## Nb2PN in #194
PBEsol results
volume of the unit cell (Z = 2): 104.6 Å³

## B2Ga2Al3P7 in R3m
GFN1-xTB (tight binding) results
conventional cell volume (hexagonal axes, 42 atoms): 801.7 Å³
volume per atom: 19.09 Å³

## KAcO2 in P21/c
r2SCAN+rVV10 results
unit cell volume (16 atoms): 309.3 Å³
volume per atom: 19.33 Å³

## Y3In2Al2GaN8 in #8
PBEsol results
volume of the conventional unit cell (32 atoms): 381.0 Å³

## Ga2TeSe in #99
OFR2 results
cell volume V: 92.41 Å³
number of formula units Z: 1

## BaSrZrTiO6 in #82
PBEsol results
cell volume (20 atoms): 264.7 Å³
volume per atom: 13.24 Å³

## InGa2As3 in #119
PET-OMAD-S (machine-learned potential) results
unit cell volume (Z = 2): 294.0 Å³

## La3RuSb in #221
r²SCAN results
cell volume (Z = 1): 159.2 Å³
volume per atom: 31.85 Å³

## lithium metavanadate (LiVO3) in #15
PBE results
unit-cell volume: 641.8 Å³
number of formula units Z: 8
volume per atom: 16.05 Å³

## Hf2Ti4AuSb in #6
SG4 results
unit-cell volume: 142.6 Å³
number of atoms in the cell: 8

## SbNbO4 in #65
MACE-MPA-0 (machine-learned potential) results
volume of the conventional unit cell: 168.2 Å³
number of atoms in the cell: 12

## LiMgPtBi in #216
TM results
volume of the unit cell: 288.5 Å³
number of formula units Z: 4

## NbVO4 in I41md
HSE06+D3 results
cell volume (Z = 4): 258.7 Å³

## Hg4Zn2Se5Te in #156
r²SCAN results
remark: doubtful
volume of the conventional unit cell (12 atoms): 339.2 Å³

## ZnGa2GeN4 in I-42m
r²SCAN results
volume of the unit cell (16 atoms): 181.4 Å³

## half-Heusler MgAuSn
PBEsol results
volume of the unit cell (12 atoms): 264.6 Å³

## Mg3Rh3Sn in #166
r²SCAN results
unit cell volume (hexagonal axes, 21 atoms): 357.6 Å³

## ZnHgSTe in #25
LDA results
conventional cell volume: 103.0 Å³
number of formula units Z: 1

## BaGaAl in #129
r²SCAN results
unit cell volume (6 atoms): 167.2 Å³

## CaHOAt in #12
r2SCAN+D3(BJ) results
volume of the conventional unit cell: 348.8 Å³
number of atoms in the cell: 16
volume per atom: 21.80 Å³

## Sr4FeNbO8 in #65
r2SCAN+U results
unit cell volume (Z = 2): 395.9 Å³

## Rb2PoCl6 in #87
HSE06 results
cell volume: 596.5 Å³
number of formula units Z: 2
volume per atom: 33.14 Å³

## CaB2C in #166
r²SCAN results
conventional cell volume (hexagonal axes): 424.1 Å³
number of atoms in the cell: 36

## Sc3Ir2Ni in #65
PBEsol results
cell volume V (Z = 2): 191.5 Å³
volume per atom: 15.96 Å³